[r2SCAN] GaMoO₄F (P4/nmm) (remark: has imaginary modes): most negative phonon frequency = -81 1/cm, highest phonon frequency ω_max = 1012 1/cm, zone-center wavenumber νLO of the highest longitudinal mode = 1007 1/cm
[r2SCAN] LaGaF₆ (Fm3̄m) (remark: has imaginary modes): most negative phonon frequency = -28 1/cm, highest phonon frequency ω_max = 626 1/cm